Formula & Symmetry & Case & Method & Remark & Result & experiment \\
\hline
GaN covered by a-Hf$_{0.6}$Sm$_{0.4}$O$_{1.8}$ & - & - & r²SCAN with hybrid band edges & a learned potential made the glass; 4f levels left out & valence band offset (GaN relative to Hf$_{0.6}$Sm$_{0.4}$O$_{1.8}$) 1.147 eV & - \\
MgPd5P & P4/mmm & - & DFT-r2SCAN & - & phonon free energy at 50 K 32 meV per atom; phonon free energy at 100 K 29 meV per atom; phonon free energy at 200 K 10 meV per atom; phonon free energy at 298 K -18 meV per atom; phonon free energy at 600 K -149 meV per atom; phonon free energy at 1000 K -383 meV per atom & - \\
Ca$_{3}$Au$_{2}$Bi$_{2}$ & Cmmm & (131)-oriented surface & r²SCAN+rVV10 & - & E$_{vac}$ − E$_{F}$ 3.6 eV & - \\
FeAlO$_{3}$ & C2/m & - & r²SCAN+U & - & maximum atomic magnetic moment μ$_{max}$ 3.89 μB; magnetic polarization J 0.00 T; energy by which FM order is favored over the best competing order -183 meV per magnetic atom & FeAlO3 (orthorhombic, Pna21): saturation moment per atom 0.08 μB (powder, approximate, spontaneous magnetization per Fe) \\
Pb$_{2}$(Se$_{2}$)(SeH)$_{2}$ & P1 & - & r²SCAN+rVV10 & - & energy spacing of the two uppermost valence bands 0.74 eV & - \\
MnCoGe & P3m1 & - & DFT-r2SCAN & - & shear modulus μ 60.1 GPa; Young's modulus E 156 GPa; Poisson's ratio 0.30; ρ$_{calc}$ 8.05 g/cm³; B 125 GPa; universal anisotropic index 0.48 & - \\
Fe$_{3}$(SO$_{4}$)$_{2}$(OH)$_{5}$·2H$_{2}$O & P1 & - & r²SCAN+U+rVV10 & - & E above hull 0.0 meV per atom; ρ$_{calc}$ 3.04 g/cm³ & (H3O)Fe3(SO4)2(OH)6 (hydronium jarosite, R-3m): density 3.01 g/cm³ \\
Mn$_{7}$Al$_{2}$O$_{6}$ & C2/m & - & PET-OMat-S (machine-learned potential) & without LO-TO splitting & maximum zone-center phonon frequency (no LO-TO splitting) 557 cm⁻¹ & - \\
La$_{3}$BiS$_{6}$ & R$\bar{3}$ & - & r²SCAN+rVV10 & - & E above hull 78 meV per atom; crystal binding energy relative to isolated atoms 5.31 eV/atom; ρ$_{calc}$ 4.62 g/cm³; ΔH$_{f}$ (incl. SOC) -1.908 eV/atom & - \\
C$_{8}$H$_{20}$Cu$_{3}$N$_{2}$O$_{14}$P$_{4}$ & P$\bar{1}$ & - & r²SCAN+rVV10 & - & magnetic polarization J 0.025 T & - \\
thiogallate-type CdAl$_{2}$S$_{4}$ & - & holes & HSE06 with spin–orbit coupling & - & Seebeck coefficient S at T = 900 K and doping concentration 1e+18 cm⁻³ 857 μV K⁻¹; Seebeck coefficient S at T = 900 K and doping concentration 1e+19 cm⁻³ 658 μV K⁻¹; Seebeck coefficient S at T = 900 K and doping concentration 1e+20 cm⁻³ 460 μV K⁻¹; Seebeck coefficient S at T = 900 K and doping concentration 1e+21 cm⁻³ 261 μV K⁻¹ & - \\
ZrSnO4 & Cmmm & holes & HSE06 with spin–orbit coupling & - & Seebeck coefficient S at T = 900 K and doping concentration 1e+18 cm⁻³ 717 μV K⁻¹; Seebeck coefficient S at T = 900 K and doping concentration 1e+19 cm⁻³ 519 μV K⁻¹; Seebeck coefficient S at T = 900 K and doping concentration 1e+20 cm⁻³ 324 μV K⁻¹; Seebeck coefficient S at T = 900 K and doping concentration 1e+21 cm⁻³ 152 μV K⁻¹ & - \\
C$_{11}$H$_{11}$NO$_{5}$Zn & P2$_{1}$ & - & r²SCAN+rVV10 & - & E above hull 170 meV per atom; crystal binding energy relative to isolated atoms 4.96 eV/atom; ρ$_{calc}$ 1.80 g/cm³ & - \\
Cu$_{2}$CdSiTe$_{2}$S$_{2}$ & Fmm2 & - & HSE06 with spin–orbit coupling & - & carrier concentration n = p in the undoped material at 600 K 5.2e+14 cm^-3; carrier concentration n = p in the undoped material at 900 K 4.9e+16 cm^-3 & - \\
BaTaF7 & Pa-3 & yttrium substituting for barium, site 4b, x/a = 0.5, y/b = 0.5, z/c = 0.5 & r²SCAN with HSE06 band edges & further charges may be stable & ZPL energy for hole capture by the 0 charge state 6.26 eV; d$_{FC}$ (hole capture, initial charge state 0) 1.25 eV; average phonon energy ⟨ħω⟩ for hole trapping at a defect of charge 0 63 meV; Huang–Rhys factor S (lower bound, hole capture, q = 0) 19.9; classical barrier for nonradiative hole capture in charge state 0 5.00 eV; free-to-bound emission peak (radiative hole capture, initial q = 0) 5.01 eV & - \\
Sc3Ru2Ga4 & C2/m & - & DFT-r2SCAN & - & C$_{44}$ 58.2 GPa; C$_{55}$ 86.8 GPa; C$_{66}$ 58.7 GPa; C$_{15}$ -10.9 GPa; C$_{25}$ -25.2 GPa; C$_{35}$ -23.9 GPa & - \\